Calculated properties

According to PBEsol, PtRbO₆I (P312) (remark: doubtful) has an electron band mass of 1.17 m_0.
According to r2SCAN+rVV10, HgMgSe₂ (P2₁/m) has an electron band mass of 0.12 m_0.
At the r2SCAN level, Sc₂ErNa₃Se₆ (C2/m) shows an electron band mass of 0.70 m_0.
At the PBEsol+D3 level, Ga₂Te₂S₃ (C2/m) (remark: doubtful: it relaxed to a cell whose proportions differ from the given one's by over 8%) shows an electron band mass of 0.30 m_0.
According to MS1, CuZnHgBSe4 (I-4) has an electron band mass of 0.08 m_0.
At the r2SCAN+rVV10 level, Tl₂Cd₃Sb₃ (C2/m) shows an electron band mass of 0.10 m_0.
According to r2SCAN, ScNiKS₃ (P2₁/m) has an electron band mass of 2.70 m_0.
At the PBEsol level, Ba₃As₆N₈O₆ (P3̄) shows an electron band mass of 0.41 m_0.
At the r2SCAN level, InAgF₄ (Cmmm) shows an electron band mass of 0.51 m_0.
According to r2SCAN, ZnPb₄S₄Se (R3m) has an electron band mass of 0.28 m_0.
According to r2SCAN+U, Fe₃CaO₅ (Cmcm) has an electron band mass of 15.00 m_0.
At the r2SCAN+U+rVV10 level, VGa₂I₈ (C2/m) shows an electron band mass of 0.62 m_0.
According to r2SCAN+rVV10, CuAgBr₄ (C2/c) has an electron band mass of 1.10 m_0.
At the PBEsol level, AuScO₂ (P6₃/mmc) (-1% (0001) biaxial strain) shows an electron band mass of 0.60 m_0.
At the LDA level, BTeF (P3m1) (remark: doubtful) shows an electron band mass of 0.37 m_0.
According to r2SCAN, ZnK₃Rb₃F₈ (R3̄m) has an electron band mass of 0.62 m_0.
According to r2SCAN, ScNaSiS₄ (P2₁/m) has an electron band mass of 1.70 m_0.
At the r2SCAN level, MoCsSbO₆ (Ima2) shows an electron band mass of 4.90 m_0.
At the r2SCAN+rVV10 level, C9H10ClCuNO3P (P-1) shows an electron band mass of 4.00 m_0.
At the HSE06 level, PtNiBr₆ (R3̄) (remark: not the ground state) shows an electron band mass of 1.27 m_0.
At the r2SCAN+rVV10 level, MgSbS2Br (C2/m) shows an electron band mass of 0.48 m_0.
According to r2SCAN+rVV10, Fr2Pt3S4 (Fmmm) has an electron band mass of 1.10 m_0.
At the vdW-DF3-opt2 level, AgRb₂CsF₄ (Imm2) shows an electron band mass of 0.63 m_0.
According to r2SCAN+rVV10, AlLaBa₂Te₅ (Cmc2₁) has an electron band mass of 0.41 m_0.
According to r2SCAN, Ca₄Mg₂As₂BiSb (Cm) (+1% strain along [001], no Poisson relaxation) has an electron band mass of 0.34 m_0.
At the r2SCAN+rVV10 level, GeTeSe (P1) shows an electron band mass of 0.45 m_0.
According to r2SCAN, Ba2MgTe3O12 (R-3m) has an electron band mass of 0.41 m_0.
According to r2SCAN+rVV10, C₁₂H₁₁N₃O₃ (P1̄) has an electron band mass of 7.00 m_0.
At the vdW-DF2 level, C10H16N2S2 (P-1) (at 1 GPa) (remark: doubtful) shows an electron band mass of 1.42 m_0.
According to PBEsol, Sr₈S₂TeSe₅ (Immm) has an electron band mass of 0.38 m_0.
According to PBEsol, Zn₂CaO₃ (P3m1) (at a pressure of 12 GPa) has an electron band mass of 0.24 m_0.
At the r2SCAN level, Cd₄AsP₇ (P2) shows an electron band mass of 0.30 m_0.